Crystal	Space group	Case	Functional	Proportion of lattice thermal conductivity due to intermode tunnelling at 300 K (Boltzmann transport, ML interatomic potential, modified mass for one element) [%]	MLP-BTE ratio of four-phonon to total scattering for heat-conducting modes at T = 300 K, with the mass of one atomic species altered [%]	Phonon mean free path at 50% cumulative lattice thermal conductivity at 300 K (BTE, machine-learning potential, one element's mass changed) [nm]	κ_lat(300 K) along the a axis from the BTE with MLIP force constants and mass substitution on one element [W/(m K)]	Lattice thermal conductivity along the b axis at 300 K from the Boltzmann transport equation using a machine-learning potential with the atomic mass of one element changed [W/(m K)]	MLIP-based κph parallel to c at 300 K from the Peierls–Boltzmann equation, with one element assigned a different atomic mass [W/(m K)]
BaCu2O4	I41/a	temperature: 300, mass of: Ba, mass: 40.0	Boltzmann equation in PET-MAD, on a structure that the potential relaxed and DFT didn't, with Ba's mass set to 40	4.88	5.6	35.9	7.41	7.41	7.57